compound  space group  theory  result
ZnSb2F12  P-1  r²SCAN+rVV10 and r²SCAN  conduction-band Fröhlich electron–phonon coupling constant 3.62; polaron binding energy for electrons 172 meV; polaron mass for electrons 1.5 m_0; average longitudinal optical (LO) phonon energy 45 meV
BiCuMo2O8  P1  r2SCAN  conduction-band Fröhlich electron–phonon coupling constant 2.63; polaron binding energy for electrons 120 meV; polaron mass for electrons 2.3 m_0; Frohlich coupling strength for holes 5.79; average longitudinal optical (LO) phonon energy 44 meV
silver metaborate  C2/c, monoclinic  r²SCAN+rVV10 and r²SCAN  conduction-band Fröhlich electron–phonon coupling constant 2.23; polaron binding energy for electrons 112 meV; polaron mass for electrons 1.1 m_0; Frohlich coupling strength for holes 3.59; E_b (hole polaron) 185 meV; hole polaron effective mass 4.6 m_0
Al2TeSe2  I4_1md, tetragonal  r²SCAN+rVV10 and r²SCAN  conduction-band Fröhlich electron–phonon coupling constant 0.667; polaron binding energy for electrons 25 meV; polaron mass for electrons 0.46 m_0; average longitudinal optical (LO) phonon energy 37 meV
(H3O)LiSO4  Pna2_1, orthorhombic  r2SCAN  conduction-band Fröhlich electron–phonon coupling constant 2.94; polaron binding energy for electrons 270 meV; polaron mass for electrons 1.1 m_0; Frohlich coupling strength for holes 11.8; average longitudinal optical (LO) phonon energy 88 meV
Rb2Se3  Cmc2_1, orthorhombic  r²SCAN+rVV10 and r²SCAN  conduction-band Fröhlich electron–phonon coupling constant 1.75; polaron binding energy for electrons 26 meV; polaron mass for electrons 0.74 m_0; Frohlich coupling strength for holes 3.04; E_b (hole polaron) 47 meV; hole polaron effective mass 3.6 m_0
C12H14N4  P-1, triclinic  r²SCAN+rVV10 and r²SCAN  conduction-band Fröhlich electron–phonon coupling constant 0.932; polaron binding energy for electrons 62 meV; polaron mass for electrons 1.9 m_0; Frohlich coupling strength for holes 1.27; E_b (hole polaron) 86 meV; hole polaron effective mass 3.8 m_0
AgIn2PSe2  I-4m2, tetragonal  r²SCAN+rVV10 and r²SCAN  conduction-band Fröhlich electron–phonon coupling constant 0.141; polaron binding energy for electrons 4.0 meV; polaron mass for electrons 0.057 m_0; Frohlich coupling strength for holes 0.410; E_b (hole polaron) 12 meV; hole polaron effective mass 0.60 m_0
Ca3SiO4Br2  P-1  r2SCAN  conduction-band Fröhlich electron–phonon coupling constant 3.13; polaron binding energy for electrons 117 meV; polaron mass for electrons 0.78 m_0; average longitudinal optical (LO) phonon energy 36 meV
InSiTe3  C2/m, monoclinic  r²SCAN+rVV10 and r²SCAN  conduction-band Fröhlich electron–phonon coupling constant 0.676; polaron binding energy for electrons 11 meV; polaron mass for electrons 0.52 m_0; Frohlich coupling strength for holes 0.633; E_b (hole polaron) 11 meV; hole polaron effective mass 0.48 m_0
SrB2Se4  Cc, monoclinic  r2SCAN  conduction-band Fröhlich electron–phonon coupling constant 3.15; polaron binding energy for electrons 54 meV; polaron mass for electrons 2.2 m_0; Frohlich coupling strength for holes 3.72; E_b (hole polaron) 64 meV; hole polaron effective mass 3.6 m_0
C-type samarium oxide  -  r2SCAN  conduction-band Fröhlich electron–phonon coupling constant 1.90; polaron binding energy for electrons 131 meV; polaron mass for electrons 0.76 m_0; average longitudinal optical (LO) phonon energy 67 meV
lithium tellurate  P4_122, tetragonal  r2SCAN  conduction-band Fröhlich electron–phonon coupling constant 2.20; polaron binding energy for electrons 165 meV; polaron mass for electrons 0.97 m_0; Frohlich coupling strength for holes 7.70; average longitudinal optical (LO) phonon energy 73 meV
BaY2Se4  Pnma, orthorhombic  r²SCAN+rVV10 and r²SCAN  conduction-band Fröhlich electron–phonon coupling constant 1.53; polaron binding energy for electrons 42 meV; polaron mass for electrons 0.67 m_0; Frohlich coupling strength for holes 1.97; E_b (hole polaron) 55 meV; hole polaron effective mass 1.3 m_0
K2Pt  Fm-3m, cubic  r2SCAN  conduction-band Fröhlich electron–phonon coupling constant 1.86; polaron binding energy for electrons 29 meV; polaron mass for electrons 0.71 m_0; Frohlich coupling strength for holes 7.30; average longitudinal optical (LO) phonon energy 15 meV
ZrSe2  P21/m  r2SCAN  conduction-band Fröhlich electron–phonon coupling constant 0.543; polaron binding energy for electrons 16 meV; polaron mass for electrons 0.46 m_0; average longitudinal optical (LO) phonon energy 30 meV